Computed values

tetragonal Ge6PbSi (I-4, #82) by DFT (LDA) => cell volume (16 atoms) 369.8 Å³
tetragonal AlBSb2 (P-4m2, #115) by DFT (PBEsol) => cell volume (Z = 1) 93.36 Å³
rhombohedral Au2SeTa (R-3m, #166) by vdW-DF3-opt2 => cell volume (hexagonal axes, 12 atoms) 245.0 Å³
monoclinic BaFe2Se3 (Pm, #6) by r2SCAN+rVV10 => cell volume (12 atoms) 295.9 Å³, volume per atom 24.66 Å³
rhombohedral Ce3Rh2 (R-3, #148) by DFT (PBEsol) => cell volume (hexagonal axes) 1010 Å³, number of atoms in the cell 45
trigonal BaCuO2 (P3_121, #152) by r2SCAN+U => cell volume 198.0 Å³, number of atoms in the cell 12, volume per atom 16.50 Å³
YCo3O6 (Pnma) by DFT (r2SCAN) => cell volume (Z = 8) 764.0 Å³, volume per atom 9.550 Å³
AcAs (Fm-3m) by r2SCAN+rVV10 => cell volume 264.2 Å³, number of formula units Z 4
orthorhombic CrO9W2 (Cmmm, #65) by DFT (PBE) => cell volume 351.0 Å³, number of atoms in the cell 24, volume per atom 14.63 Å³
hexagonal Au3N6Ti8 (P6_3/mmc, #194) by DFT (r2SCAN) => cell volume (34 atoms) 400.2 Å³, volume per atom 11.77 Å³
orthorhombic CoFeNiW (Cmme, #67) by DFT (LDA) => cell volume 179.3 Å³, number of formula units Z 4
Ta4MnB5 (Cmcm) by DFT (r2SCAN) => cell volume 430.0 Å³, number of formula units Z 4